Task: estimate the r2SCAN meta-GGA result for orthorhombic lead zirconate.
Answer: net magnetic moment per f.u. 0.00 μB

Q: What does r2SCAN+U+rVV10 give for orthorhombic W$_2$HBr$_5$ [Ama2]?
A: The net magnetic moment per f.u. is 0.00 μB.

Task: estimate the r2SCAN meta-GGA result for cubic GaNb$_6$Sb [Pm-3].
Answer: net magnetic moment per f.u. 1.00 μB

Task: estimate the r2SCAN meta-GGA result for monoclinic AgNb$_3$ [C2/m].
Answer: net magnetic moment per f.u. 0.00 μB